Simulation summary

According to r2SCAN+DMFT at 600 K with a fixed double counting, paramagnetic, ZrNbMn4 (R3m) (double counting: fixed, bands: r2scan, kelvin: 600) has a DMFT gap in the paramagnetic phase of 0.0 eV, a largest PM-state long-lived site magnetic moment along one axis calculated with DMFT of 1.12 Bohr magnetons and a largest equal-time local moment ⟨m_z²⟩^(1/2) from dynamical mean-field theory (DMFT) of 2.35 Bohr magnetons.
According to r2SCAN+DMFT at 600 K with a fixed double counting, paramagnetic, CaYCo2C2 (P-4m2) (double counting: fixed, bands: r2scan, kelvin: 600) has a DMFT gap in the paramagnetic phase of 0.0 eV, a largest PM-state long-lived site magnetic moment along one axis calculated with DMFT of 0.66 Bohr magnetons and a largest equal-time local moment ⟨m_z²⟩^(1/2) from dynamical mean-field theory (DMFT) of 1.49 Bohr magnetons.
At the PBEsol+DMFT at 600 K with a fixed double counting, paramagnetic level, Ti2C (Pn-3m) (double counting: fixed, bands: pbesol, kelvin: 600) shows a DMFT gap in the paramagnetic phase of 0.0 eV, an effective mass enhancement from dynamical mean-field theory of 1.33, a DMFT electronic specific heat coefficient per formula unit of 13.6 mJ/(mol K²), a largest PM-state long-lived site magnetic moment along one axis calculated with DMFT of 0.25 Bohr magnetons and a largest equal-time local moment ⟨m_z²⟩^(1/2) from dynamical mean-field theory (DMFT) of 1.55 Bohr magnetons.
At the PBEsol+DMFT at 600 K with a fixed double counting, paramagnetic level, V3Ni6ZnGa2 (P-3m1) (double counting: fixed, bands: pbesol, kelvin: 600) shows a DMFT gap in the paramagnetic phase of 0.0 eV, an effective mass enhancement from dynamical mean-field theory of 1.46, a DMFT electronic specific heat coefficient per formula unit of 45.7 mJ/(mol K²), a largest PM-state long-lived site magnetic moment along one axis calculated with DMFT of 0.49 Bohr magnetons and a largest equal-time local moment ⟨m_z²⟩^(1/2) from dynamical mean-field theory (DMFT) of 1.97 Bohr magnetons.
According to PBEsol+DMFT at 600 K with a fixed double counting, paramagnetic, Hf5TiC6 (C2/m) has a DMFT gap in the paramagnetic phase of 0.0 eV, an effective mass enhancement from dynamical mean-field theory of 1.01, a DMFT electronic specific heat coefficient per formula unit of 4.1 mJ/(mol K²), a largest equal-time local moment ⟨m_z²⟩^(1/2) from dynamical mean-field theory (DMFT) of 1.47 Bohr magnetons and a largest PM-state long-lived site magnetic moment along one axis calculated with DMFT of 0.00 Bohr magnetons.
At the PBEsol+DMFT at 600 K with a fixed double counting, paramagnetic level, V3W3Si2 (R32) shows a DMFT gap in the paramagnetic phase of 0.0 eV, an effective mass enhancement from dynamical mean-field theory of 1.13, a DMFT electronic specific heat coefficient per formula unit of 8.5 mJ/(mol K²), a DMFT local moment μ_loc (instantaneous) of 1.806 Bohr magnetons and a local magnetic moment at long times in dynamical mean-field theory of 0.11 Bohr magnetons.
At the r2SCAN+DMFT at 600 K with a fixed double counting, paramagnetic level, Co6AgAl (R-3m) (double counting: fixed, bands: r2scan, kelvin: 600) shows a DMFT gap in the paramagnetic phase of 0.0 eV, a largest PM-state long-lived site magnetic moment along one axis calculated with DMFT of 1.02 Bohr magnetons and a largest equal-time local moment ⟨m_z²⟩^(1/2) from dynamical mean-field theory (DMFT) of 1.64 Bohr magnetons.
At the r2SCAN+DMFT at 600 K with a fixed double counting, paramagnetic level, Hf2ZrNi4Si4 (Immm) shows a DMFT gap in the paramagnetic phase of 0.0 eV, an effective mass enhancement from dynamical mean-field theory of 1.13, a DMFT electronic specific heat coefficient per formula unit of 4.1 mJ/(mol K²), a largest equal-time local moment ⟨m_z²⟩^(1/2) from dynamical mean-field theory (DMFT) of 0.98 Bohr magnetons and a largest PM-state long-lived site magnetic moment along one axis calculated with DMFT of 0.05 Bohr magnetons.
At the r2SCAN+DMFT at 600 K with a fixed double counting, paramagnetic level, MnFe3Al4 (P4/mmm) (double counting: fixed, kelvin: 600) shows a DMFT gap in the paramagnetic phase of 0.0 eV and a largest equal-time local moment ⟨m_z²⟩^(1/2) from dynamical mean-field theory (DMFT) of 2.71 Bohr magnetons.
At the PBEsol+DMFT at 600 K with J = 0.41 eV and a fixed double counting, paramagnetic level, ZrFeP (P-62m) (j: 0.41, double counting: fixed, bands: pbesol, kelvin: 600) shows a DMFT gap in the paramagnetic phase of 0.0 eV, an effective mass enhancement from dynamical mean-field theory of 1.70, a DMFT electronic specific heat coefficient per formula unit of 23.2 mJ/(mol K²), a largest PM-state long-lived site magnetic moment along one axis calculated with DMFT of 0.61 Bohr magnetons and a largest equal-time local moment ⟨m_z²⟩^(1/2) from dynamical mean-field theory (DMFT) of 1.69 Bohr magnetons.
At the PBEsol+DMFT at 600 K with a fixed double counting, paramagnetic level, L10 NiPd (P4/mmm) (double counting: fixed, kelvin: 600) shows a DMFT gap in the paramagnetic phase of 0.0 eV, an effective mass enhancement from dynamical mean-field theory of 2.20, a DMFT electronic specific heat coefficient per formula unit of 30.7 mJ/(mol K²), a largest PM-state long-lived site magnetic moment along one axis calculated with DMFT of 0.50 Bohr magnetons and a largest equal-time local moment ⟨m_z²⟩^(1/2) from dynamical mean-field theory (DMFT) of 1.07 Bohr magnetons.
At the r2SCAN+DMFT at 600 K, paramagnetic level, beta-NiB4O7 (double counting: following, kelvin: 600) shows a DMFT gap in the paramagnetic phase of 6.4 eV, a largest PM-state long-lived site magnetic moment along one axis calculated with DMFT of 1.89 Bohr magnetons and a largest equal-time local moment ⟨m_z²⟩^(1/2) from dynamical mean-field theory (DMFT) of 1.92 Bohr magnetons.